YbMgBi₂ (space group P4/nmm, #129) by r2SCAN meta-GGA => cell volume 232.4 Å³, number of atoms in the cell 8, volume per atom 29.05 Å³
C₃H₄KN₇O (space group P2₁, #4) by r2SCAN+rVV10 => cell volume (32 atoms) 337.9 Å³
hafnium indium carbide MAX phase by BLYP => cell volume (8 atoms) 147.8 Å³, volume per atom 18.48 Å³
Hf₃MoAs₆ (space group Pmc2₁, #26) by r2SCAN+rVV10 => cell volume (Z = 2) 367.8 Å³
SrDy₂MnS₅ (space group I4/mcm, #140) by DFT (PBE) => cell volume 783.7 Å³, number of atoms in the cell 36
V₁₀Ge₃Si₃ (space group Fmm2, #42) by r2SCAN meta-GGA => cell volume (64 atoms) 855.0 Å³
Ruddlesden–Popper Sr₃Ti₂O₇ by r2SCAN meta-GGA => cell volume (24 atoms) 311.3 Å³
Ga3InN4 (space group R3m) by GFN1-xTB (tight binding) => cell volume (hexagonal axes) 333.0 Å³, number of formula units Z 3, volume per atom 13.87 Å³
V₄RhAu₃ (space group I4/mmm, #139) by DFT (PBEsol) => cell volume 229.8 Å³, number of atoms in the cell 16
MgZn3STe3 (space group R3m) by DFT-LDA => cell volume (hexagonal axes) 638.8 Å³, number of formula units Z 3
K5Cl4Br (space group R-3m) by DFT (PBE) => cell volume (hexagonal axes) 1005 Å³, number of formula units Z 3
AlTe3 (space group P-3m1) by r2SCAN+D4 => cell volume 261.5 Å³, number of atoms in the cell 8
HfTiN (space group Pmn2₁, #31) by r2SCAN meta-GGA => cell volume (Z = 2) 82.98 Å³, volume per atom 13.83 Å³
PdNi₃Ge₄ (space group Pm, #6) by DFT (PBE) => cell volume 115.8 Å³, number of atoms in the cell 8
Ti2ZrCo3 (space group P4/mmm) by DFT-LDA => cell volume (Z = 1) 78.49 Å³
SnReSe₄ (space group P6̄m2, #187) by optB88-vdW => cell volume 144.4 Å³, number of formula units Z 1